Simulation summary

Formula & Space group & Case & lab value & Theory & Result \\
\hline
Cd2AsCl2 & P21/c & - & - & DFT-r2SCAN & electronic band gap at the r2SCAN level without SOC 1.47 eV \\
hexagonal Hf2NbZn6 & No. 191 & - & - & DFT-r2SCAN & color coordinate L* 76; a* -1; CIE b* 4; CIELAB chroma 4 \\
tetragonal SeSn & No. 87 & evaluated at temperature T = 300 K & SeSn (Pnma): thermal conductivity 0.65 W/(m K) (polycrystal, 300 K, total) & r2SCAN+rVV10 & lattice thermal conductivity κL 1.2 W/(m K); lattice thermal conductivity κ_pure of isotopically pure material 1.2 W/(m K); lattice thermal conductivity of a polycrystal with 100 nm grains 1.0 W/(m K); lattice heat diffusivity 0.99 mm²/s; constant-volume volumetric heat capacity ρc_v 1.24 MJ/(m³ K); heat-capacity-weighted relative anharmonic linewidth (% of phonon frequency) 3.4 \\
Li2ScNpF8 & C2 & - & - & DFT-r2SCAN & conduction-band effective mass along b 11 m_e; conduction-band effective mass at 3° from [10−1] 14 m_e; electron effective mass me* at 22° from the (001) normal 19 m_e \\